DFT results

rhombohedral CsK(BH$_{4}$)$_{2}$ in R$\bar{3}$m was studied in r²SCAN, where its conventional cell volume (hexagonal axes) equals 505.1 Å³ and its number of formula units Z equals 3.
tetragonal BaAl$_{4}$Ge$_{2}$Si in P4/mmm was studied in PBEsol, where its conventional cell volume (Z = 1) equals 171.1 Å³.